| compound | space group | theory | result |
|---|---|---|---|
| Cd2STe | P3m1, no. 156 | PET-OMat-S (machine-learned potential) | volume of the unit cell 124.2 Å³; number of atoms in the cell 4 |
| CsRb2I3Br6 | C2/m, no. 12 | PET-OMat-S (machine-learned potential) | volume of the unit cell (Z = 2) 1013 Å³ |
| Lu8Y7AlO16(O2)8 | Cm, no. 8 | r2SCAN | volume of the unit cell 1175 Å³; number of atoms in the cell 96 |
| Fe2P2O7 | P21/c, no. 14 | r2SCAN+U | volume of the unit cell 497.6 Å³; number of formula units Z 4 |
| Cu3O4 | C2/m, no. 12 | r2SCAN+rVV10 | volume of the unit cell (14 atoms) 137.6 Å³; volume per atom 9.830 Å³ |
| V2GaAl2 | C2/c, no. 15 | r2SCAN | volume of the unit cell 294.0 Å³; number of atoms in the cell 20; volume per atom 14.70 Å³ |
| K3DySc2O6 | I-42d | HSE06 | volume of the unit cell 904.8 Å³; number of atoms in the cell 48; volume per atom 18.85 Å³ |
| ZrAgB | R3m, no. 160 | r2SCAN | volume of the unit cell (hexagonal axes) 272.7 Å³; number of formula units Z 6 |
| Y2ScInN4 | R-3m, no. 166 | PET-MAD-S 1.6 (machine-learned potential) | volume of the unit cell (hexagonal axes) 318.4 Å³; number of formula units Z 3 |
| Bi2SnS5 | P21/m, no. 11 | r2SCAN+rVV10 | volume of the unit cell (Z = 2) 430.7 Å³ |
| BiSb5Se3Te6 | Cm, no. 8 | rVV10 | volume of the unit cell (30 atoms) 974.6 Å³ |
| W3MoS8 | P-6m2, no. 187 | r2SCAN+rVV10 | volume of the unit cell 217.3 Å³; number of atoms in the cell 12; volume per atom 18.11 Å³ |
| Nb3TiSi2Sn2 | P-6m2, no. 187 | PET-OMat-S (machine-learned potential) | volume of the unit cell 309.3 Å³; number of atoms in the cell 16 |
| Sr2Sc2O5 | P4/mmm, no. 123 | HSE06 | volume of the unit cell (Z = 1) 129.6 Å³ |
| CuPtAgAl | F-43m, no. 216 | WC | volume of the unit cell 232.7 Å³; number of atoms in the cell 16; volume per atom 14.55 Å³ |
| InGa2P2Sb | Cm, no. 8 | SOGGA | volume of the unit cell 288.7 Å³; number of atoms in the cell 12; volume per atom 24.06 Å³ |
| SiSn | Cm | PET-MAD-S 1.6 (machine-learned potential) | volume of the unit cell 322.7 Å³; number of atoms in the cell 12; volume per atom 26.89 Å³ |
| FeSn2 | I4/mcm | r2SCAN | volume of the unit cell (Z = 4) 230.6 Å³; volume per atom 19.22 Å³ |
| GeBiSbSe4 | I-4m2, no. 119 | PET-OMat-S (machine-learned potential) | volume of the unit cell 388.6 Å³; number of atoms in the cell 14; volume per atom 27.76 Å³ |
| Ir4GeSi | P4/mmm, no. 123 | rev-vdW-DF2 | volume of the unit cell 92.66 Å³; number of formula units Z 1; volume per atom 15.44 Å³ |
| double perovskite Sr2CoNbO6 | Fm-3m, no. 225 | r2SCAN | volume of the unit cell 469.1 Å³; number of formula units Z 4 |
| ZnAl2GeN4 | I-42m, no. 121 | r2SCAN | volume of the unit cell 174.2 Å³; number of formula units Z 2; volume per atom 10.89 Å³ |
| In3AsP2 | Imm2, no. 44 | r2SCAN+rVV10 | volume of the unit cell (Z = 2) 316.0 Å³ |
| InThMo2N5 | P3, no. 143 | r2SCAN+rVV10 | volume of the unit cell 791.3 Å³; number of atoms in the cell 63 |
| LiPbIrH6 | F-43m | PBEsol | volume of the unit cell 377.4 Å³; number of formula units Z 4 |
| Ge11S2 | Cmcm, no. 63 | HSE06 | volume of the unit cell 1326 Å³; number of formula units Z 4 |
| RaFAt | P4/nmm, no. 129 | r2SCAN | volume of the unit cell 198.8 Å³; number of formula units Z 2; volume per atom 33.14 Å³ |
| C5H6N2S | C2/c | r2SCAN+rVV10 | volume of the unit cell (112 atoms) 1118 Å³ |
| NaSrPu2Te4 | P2/m, no. 10 | r2SCAN+rVV10 | volume of the unit cell (8 atoms) 271.1 Å³; volume per atom 33.89 Å³ |
| SrBa4Se4S | Immm | HSE06 | volume of the unit cell (20 atoms) 693.1 Å³ |
| Hf3WO8 | P-4m2 | PBEsol | volume of the unit cell 127.0 Å³; number of formula units Z 1 |
| C7H6ClFN2S | P-1 | r2SCAN+rVV10 | volume of the unit cell (Z = 2) 407.2 Å³ |